Simulation summary

crystal & symmetry & functional & remark & result \\
\hline
UCdPb2O8 & No. 47 & DFT (r2SCAN) & - & density 8.57 g/cm³; energy above competing phases 52 meV/atom; cohesive energy 4.67 eV/atom \\
NiCoIn2Sb2 & No. 160 & MACE-MPA-0 (machine-learned potential) & without LO-TO splitting & highest zone-center phonon frequency 172 cm⁻¹ \\